Q: What does r²SCAN give for RhPt5Cu2 in Pbam?
A: The bandwidth of hyperbolic dispersion is 0.00 eV and the average interband ε₂ between 800 and 2500 nm is 72.

Q: What does r²SCAN give for Sc3RuGaAl2Ge2 in No. 38?
A: The number of 4p electrons per germanium atom in filled states is 3.2 and the occupied Ge 4p band center relative to the Fermi level is -3.18 eV.

Task: estimate the r2SCAN+U result for SnV6O12 in No. 87.
Answer: E_f -2.34 eV per atom

Task: estimate the r2SCAN + spin-orbit coupling result for n-type carriers in Tl2PbZrS4 in No. 15 (remark: The undoped crystal's own electrons and holes change the coefficient by 10 μV/K or more up to 10¹⁸ per cm³ at 900 K, and the second set's often at heavier doping and lower temperature too. Those values hang on the gap, and on giving electrons and holes the same relaxation time. r2SCAN usually makes a gap too narrow. HSE06 gives these bands a gap of 1.19 eV).
Answer: highest power factor normalised by the relaxation time at 600 K with a Seebeck coefficient of magnitude no less than 100 microvolts per K 7.2 ×10¹⁰ W/(m K² s)